According to DFT (PBE), antimony (P6/mmm) has a ρ of 7.35 g/cm3, a decomposition energy ΔEd (compound minus competing phases) of 252 meV atom⁻¹, a cohesive energy of the solid of 2.44 eV/atom and a density of states at the Fermi level of 0.64 per eV per atom. In experiments on Sb (R-3m), the cohesive energy is 262 kJ/mol (atomisation energy). In experiments on Sb (grey, R-3m), the density is 6.69 g/cm³.
According to hybrid DFT (HSE06), Br3 Ca1 O4 Sb3 (I4mm) has a theoretical band gap Eg of 1.69 eV.